Computed values

At the HSE06 level, MgAlGaSe4 (P222, #16) (1/1 superlattice) shows an avg. distance from Ga to its 4 NNs of 2.433 Å.